{"compound": "Y2SnGe", "space_group": "P21/m", "method": "r²SCAN", "energy above hull [meV/atom]": 16, "cohesive energy [eV/atom]": 4.74, "states at Fermi level [per eV per atom]": 0.44, "unenhanced Sommerfeld coefficient [mJ/(mol K²)]": 4.20, "density [g/cm³]": 6.09, "formation energy with spin-orbit coupling [eV/atom]": -0.900}
{"compound": "Rb2NaCaF6", "space_group": "Fm-3m", "method": "r²SCAN", "energy above hull [meV/atom]": 85, "cohesive energy [eV/atom]": 3.97, "states at Fermi level [per eV per atom]": 1.12, "unenhanced Sommerfeld coefficient [mJ/(mol K²)]": 26.4, "density [g/cm³]": 3.33}
{"compound": "Sr2Ca3Rh2", "space_group": "C2/m", "method": "r²SCAN", "energy above hull [meV/atom]": 43, "cohesive energy [eV/atom]": 3.20, "states at Fermi level [per eV per atom]": 0.53, "unenhanced Sommerfeld coefficient [mJ/(mol K²)]": 8.68, "density [g/cm³]": 3.91}
{"compound": "Nd5Ge3C", "space_group": "P63/mcm", "method": "r²SCAN", "energy above hull [meV/atom]": 86, "states at Fermi level [per eV per atom]": 0.93, "unenhanced Sommerfeld coefficient [mJ/(mol K²)]": 19.80, "density [g/cm³]": 6.88}
{"compound": "Ag11Sb3", "space_group": "Amm2", "method": "r²SCAN", "energy above hull [meV/atom]": 39, "cohesive energy [eV/atom]": 2.76, "states at Fermi level [per eV per atom]": 0.18, "unenhanced Sommerfeld coefficient [mJ/(mol K²)]": 5.7, "density [g/cm³]": 9.65, "formation energy with spin-orbit coupling [eV/atom]": 0.041}
{"compound": "AgGe13Si17P", "space_group": "Pm", "method": "r²SCAN", "energy above hull [meV/atom]": 62, "cohesive energy [eV/atom]": 4.20, "states at Fermi level [per eV per atom]": 0.13, "unenhanced Sommerfeld coefficient [mJ/(mol K²)]": 10.2, "density [g/cm³]": 3.82}
{"compound": "CsAg2MnBr8", "space_group": "P-1", "method": "r2SCAN+U+rVV10", "energy above hull [meV/atom]": 92, "states at Fermi level [per eV per atom]": 0.27, "unenhanced Sommerfeld coefficient [mJ/(mol K²)]": 7.7, "density [g/cm³]": 4.88}
{"compound": "ZrCd", "space_group": "P4/nmm", "method": "r²SCAN", "energy above hull [meV/atom]": 10, "cohesive energy [eV/atom]": 3.51, "states at Fermi level [per eV per atom]": 0.70, "unenhanced Sommerfeld coefficient [mJ/(mol K²)]": 3.30, "density [g/cm³]": 7.75}
{"compound": "Ca2MgInN", "space_group": "P4/mmm", "method": "r²SCAN", "energy above hull [meV/atom]": 125, "cohesive energy [eV/atom]": 3.28, "states at Fermi level [per eV per atom]": 0.56, "unenhanced Sommerfeld coefficient [mJ/(mol K²)]": 6.65, "density [g/cm³]": 3.62}
{"compound": "Sc2Hf2C3", "space_group": "C2/m", "method": "r²SCAN", "energy above hull [meV/atom]": 34, "cohesive energy [eV/atom]": 7.07, "states at Fermi level [per eV per atom]": 0.44, "unenhanced Sommerfeld coefficient [mJ/(mol K²)]": 7.28, "density [g/cm³]": 7.86, "formation energy with spin-orbit coupling [eV/atom]": -0.834}
{"compound": "ZrSi2", "space_group": "Cmmm", "method": "r²SCAN", "energy above hull [meV/atom]": 102, "cohesive energy [eV/atom]": 5.56, "states at Fermi level [per eV per atom]": 0.28, "unenhanced Sommerfeld coefficient [mJ/(mol K²)]": 1.98, "density [g/cm³]": 4.81, "experiment": "ZrSi2 (orthorhombic, Cmcm): density = 4.88 g/cm³ (theoretical density)"}
{"compound": "Cu5Ge4", "space_group": "C2", "method": "r²SCAN", "energy above hull [meV/atom]": 110, "cohesive energy [eV/atom]": 3.78, "states at Fermi level [per eV per atom]": 0.32, "unenhanced Sommerfeld coefficient [mJ/(mol K²)]": 6.84, "density [g/cm³]": 7.65}